Calculated properties

1. Mn₄Fe₇RhSi₄ in No. 215: PBEsol+DMFT largest persistent d-electron local moment in the paramagnet 2.837 Bohr magnetons, maximum instantaneous local moment of a d shell 3.143 Bohr magnetons
2. LaCuO₃(011̄2)/ZrS(001): r2SCAN+rVV10 ideal work of separation 1.73 J/m2, shortest film–substrate distance 1.85 Å, contact potential difference 0.21 eV
3. NbV₃Cu₈ in No. 12: BEEF-vdW mean atomic volume 13.0 Å³ per atom
4. LaCuAl₂ in No. 63: r2SCAN DOS at the Fermi level 0.62 per eV per atom
5. C₁₄H₁₁FN₂OS in No. 2: HSE06 calculated energy gap 3.31 eV
6. IrMgIn₃ in No. 221: PET-OMat-S (machine-learned potential) G_VRH 17.60 GPa, E_VRH 47.89 GPa, elastic stiffness c11 143.3 GPa, elastic stiffness c12 14.20 GPa, elastic stiffness c44 4.27 GPa, Poisson's ratio (Hill) 0.360
7. Co₃Mn₃Sb₂O₁₆ in No. 1: r2SCAN+U shifted to the HSE06 gap refractive index at 589 nm at 10° to the c axis 2.43, principal refractive index at 589 nm (52° from a) 2.58, refractive index for 589 nm light polarised at an angle of 21° to the b-axis 2.67
8. yttrium carbonate (Y₂(CO₃)₃) in No. 199, lanthanum atom occupying an yttrium lattice site: r2SCAN with HSE06 band edges ZPL (h⁺ capture at q = -2) 6.20 eV, Franck–Condon relaxation energy on hole trapping by the -2 charge state 3.33 eV, mean energy of the phonons coupled to hole capture by a centre of charge -2 52 meV, emission maximum assuming radiative hole capture by a center of charge -2 2.87 eV, photoluminescence linewidth at room temperature for recombination of a valence-band hole with the defect in charge state -2 1.12 eV
9. Na₂ZnSiS₄ in No. 82, pressurized to 2 GPa: rev-vdW-DF2+U average electron effective mass 0.29 mₑ
10. NaCu3O2 in Ibam: r2SCAN calculated energy gap 1.17 eV
11. RbPrSe4 in I4/mcm: r2SCAN+rVV10 highest Γ-point phonon frequency without LO–TO splitting 268 1/cm, strongest Raman mode frequency 258 1/cm, dS/dΩ of the strongest Raman line with ω > 50 cm⁻¹ 7263.9 10⁻⁹ per cm and steradian, area fraction of the strongest peak in the Raman spectrum 68 %, total Raman scattering efficiency above 50 cm⁻¹ (excluding LO modes) 10720.4 10⁻⁹ per cm and steradian
12. ordered GaAs₀.₅Sb₀.₅ in No. 166: PBEsol mean atomic volume 20.9 Å³ per atom
13. Co₂PaUO₈ in No. 119: r2SCAN+U shifted to the HSE06 gap index of refraction at 589 nm for light polarized perpendicular to the c-axis 2.59, refractive index n in the crystallographic c direction at λ = 589 nm 2.42
14. NiCd₃(112) slab in No. 136, treated as non-magnetic: r2SCAN surface energy σ 0.96 J/m2
15. ZrB₂/c-BN(001) contact: r2SCAN with HSE06 band edges (remark: this method failed its lab check) electron injection barrier 3.25 eV, hole injection barrier 2.54 eV
16. GdMnB4 in Pbam: r2SCAN average net Bader charge per Gd atom 1.60 e, average net Bader charge per Mn atom 0.71 e, average net Bader charge per B atom -0.58 e
17. Nb₅VMn₄ in No. 123: r2SCAN distance between the nearest niobium and manganese atoms 2.65 Å, distance between the nearest niobium and vanadium atoms 2.73 Å
18. CsBiSe₂ in No. 160: r2SCAN shifted to the HSE06 gap + spin-orbit coupling refractive index in the long-wavelength limit 3.09, high-frequency dielectric constant ε∞ 9.58, real refractive index (589 nm) 3.71, long-wavelength Δn 0.318, birefringence at 589 nm 0.492, absorption threshold for vertical transitions at α = 1 μm⁻¹ 1.53 eV
19. C₁₇H₁₈O₃ in No. 2: r2SCAN+rVV10 density-of-states mass of conduction electrons 8.3 mₑ, Nc at room temperature 6e+20 cm^-3, E_CB2 − E_CB1 0.15 eV, hole effective mass 7.9 mₑ, density of states effective mass of holes 6.2 mₑ, effective density of states in the valence band at room temperature 3.9e+20 cm^-3
20. CoPt₂Cu in No. 123: PBEsol+SOC density of states within about 0.2 eV of the Fermi energy 0.806 states/eV per atom, maximum local spin moment 1.942 Bohr magnetons, maximum absolute site-resolved orbital moment m_orb 0.064 Bohr magnetons
21. Nd₁₁Ir₄Tl₉(130) slab in No. 65: r2SCAN work function Φ 3.33 eV
22. silver antimonate (AgSbO₃) in No. 201: r2SCAN E_form -1.10 eV per atom
23. Y₄Rh₃Pd in No. 123: PBEsol E_form -0.82 eV per atom
24. tungsten diboride (WB₂) in No. 166: HSE06 lowest Γ-point phonon frequency excluding acoustic modes (imaginary reported as negative) 142.7 1/cm